{"compound": "SnCdAu2SeTe3", "space_group": "Cm, no. 8", "method": "DFT (PBEsol)", "density [g cm⁻³]": 7.273, "mean NN distance [Å]": 2.640, "lattice constant a [Å]": 8.924, "unit-cell edge length b [Å]": 8.943, "lattice constant c [Å]": 7.625, "∠(a, c) of the conventional cell [deg]": 125.4}